| Compound | Symmetry | Case | Method | Result | experiment |
|---|---|---|---|---|---|
| YScS3 | Pnma | - | DFT-r2SCAN | density 3.59 g/cm³; energy above the convex hull of competing phases 11 meV atom⁻¹; energy of cohesion 5.70 eV per atom | YScS3 (orthorhombic, Pna21): density = 3.63 g/cm³ (single crystal, X-ray density) |
| IrMnSi | Pnma | - | DFT (LDA) | density 11.66 g/cm³; average nearest-neighbor distance 2.386 angstrom; length of lattice vector a 5.782 angstrom; b-axis length 3.801 angstrom; length of lattice vector c 7.135 angstrom; mean interatomic distance between iridium and its 4 nearest neighbouring atoms 2.362 angstrom | - |
| PtMg | P-6m2 | - | DFT-PBEsol | volume per atom 16 Å³/atom | - |
| marcasite iron disulfide | - | non-spin-polarized | DFT-r2SCAN | shear modulus 136 GPa; Young modulus 316 GPa | FeS2 (pyrite, Pa-3): shear modulus = 132.5 GPa, Young's modulus = 286.8 GPa (298 K, average value) |